Simulation summary

Task: estimate the r2SCAN+rVV10 result for CaK₂S₄Th [P2/m].
Answer: electron effective mass for density of states calculations 1.0 m_e, electron effective density of states (Nc) at 300 K 2.6e+19 cm⁻³, energy difference between the first and second conduction bands 0.93 eV, effective mass of a hole (m*_h) 1.8 m_e, hole density-of-states effective mass 2.3 m_e and hole effective density of states (Nv) at 300 K 8.8e+19 cm⁻³

Q: What does r2SCAN with HSE06 band edges give for a vacancy on the Mg sublattice in Mg₂O₄Si [P3̄m1] (Wyckoff position 3f (0.5, 0, 0.5), growth conditions most favorable for the defect)?
A: The midgap formation energy is 1.50 eV.